DFT results

## Fm-3m Au(111) on I4/mmm Bi2O2Te(103)
r2SCAN+rVV10 results
remark: this method failed a lab check: work of separation
work of separation (WoS): 1.14 J m⁻²

## P63/mmc WS2(0001) on Pnma CuSbS2(001)
r2SCAN+rVV10 results
work of separation (WoS): 0.293 J m⁻²
shortest film–substrate distance: 3.38 Å
interfacial dipole shift: 0.121 eV

## Ag(110) on top of Co2FeAl(110)
r2SCAN+rVV10 results
work of separation (WoS): 2.68 J m⁻²
shortest film–substrate distance: 2.61 Å
ΔΦ (Ag relative to Co2FeAl): -0.606 eV

## I-42d AgAlTe2(103) on Pnma SrIn2O4(100)
r2SCAN+rVV10 results
work of separation (WoS): 1.89 J m⁻²
shortest film–substrate distance: 1.76 Å
interfacial dipole shift: 1.30 eV

## cubic GeTe(100) on top of CrCl3(0001)
r2SCAN+rVV10 results
work of separation (WoS): 0.270 J m⁻²
shortest film–substrate distance: 3.72 Å
interfacial dipole shift: -0.540 eV

## Cu2ZnGeS4(001) on top of SrMoO4(001)
r2SCAN+rVV10 results
work of separation (WoS): 0.684 J m⁻²
shortest film–substrate distance: 2.17 Å
interfacial dipole shift: 0.653 eV

## LaAlO3(10−10) covered by TiAl(101)
r2SCAN+rVV10 results
remark: this method failed a lab check: a work of adhesion's change between two substrates
interfacial cleavage energy: 1.54 J m⁻²
metal–substrate work of adhesion Wa (not exceeding 2σ_metal): 1.54 J m⁻²
equilibrium contact angle: 104 degrees

## Fe(110) on top of Ta2O5(100)
r2SCAN+rVV10 results
remark: this method failed a lab check: work of separation
work of separation (WoS): 1.72 J m⁻²

## Nb4O5(100) on top of CoGa(110)
r2SCAN+rVV10 results
work of separation (WoS): 3.33 J m⁻²
shortest film–substrate distance: 2.04 Å
ΔΦ (Nb4O5 relative to CoGa): -1.22 eV

## CaF2(111) on top of NaBiO3(0001)
r2SCAN+rVV10 results
work of separation (WoS): 0.284 J m⁻²
shortest film–substrate distance: 2.22 Å
interfacial dipole shift: 0.759 eV

## SrMg2Bi2(0001) on top of Ta2O5(100)
r2SCAN+rVV10 results
work of separation (WoS): 0.76 J m⁻²
shortest film–substrate distance: 2.04 Å

## cubic HfO2(110) on top of Ba3As14(010)
r2SCAN+rVV10 results
work of separation (WoS): 0.61 J m⁻²
shortest film–substrate distance: 2.54 Å
interfacial dipole shift: -1.48 eV